Computed values

- manganese(II) fluoride (MnF2) in No. 164: r²SCAN+rVV10 net spin moment 0.00 μB/atom
- Ba2BiAcO6 in No. 216: r2SCAN net spin moment 0.00 μB/atom
- CsFe2As2 in No. 139: PBE net spin moment 0.00 μB/atom
- Mg2ZnBN3 in No. 187: r²SCAN+rVV10 net spin moment 0.00 μB/atom
- Cs3RbMo2O8 in No. 164: HSE06 net spin moment 0.00 μB/atom
- Na3InSiO5 in No. 33: r2SCAN net spin moment 0.00 μB/atom
- Li2AlGe3 in No. 115: r2SCAN net spin moment 0.00 μB/atom
- RbKPd2F6 in P4/mmm: r2SCAN net spin moment 0.00 μB/atom
- RbTl(SeO4)2 in No. 150: r2SCAN net spin moment 0.00 μB/atom
- NaLiI2 in No. 31: r2SCAN net spin moment 0.00 μB/atom
- PrMn2As3O12 in No. 143: r2SCAN (remark: 4f moments left out; the magnetic order is undecided) net spin moment 0.00 μB/atom
- BiPuTe in No. 139: r²SCAN+rVV10 net spin moment 0.00 μB/atom
- strontium aluminum fluoride (SrAlF5) in No. 15: PBE net spin moment 0.00 μB/atom
- ScAlCO in No. 156: r2SCAN net spin moment 0.00 μB/atom
- CsLiZr2S4 in No. 166: PBE net spin moment 0.00 μB/atom
- CoPd2Te2 in No. 72: r2SCAN (remark: the magnetic order is undecided) net spin moment 0.00 μB/atom
- K2CuP in No. 63: HSEsol net spin moment 0.00 μB/atom
- Cs2Ni2O3 in I4/mmm: r2SCAN net spin moment 0.00 μB/atom
- B19 TiPt in No. 51: r2SCAN (remark: the magnetic order is undecided) net spin moment 0.00 μB/atom
- arsenic trisulfide (As2S3) in No. 8: vdW-DF-cx net spin moment 0.00 μB/atom
- Ag7O8 in No. 225: r2SCAN net spin moment 0.00 μB/atom
- Cs3ScICl5 in No. 11: r²SCAN+rVV10 net spin moment 0.00 μB/atom
- LiCaGe2 in Pnma: PBEsol net spin moment 0.00 μB/atom
- vanadyl hydroxide (VO(OH)2) in No. 63: r²SCAN+D4 net spin moment 0.00 μB/atom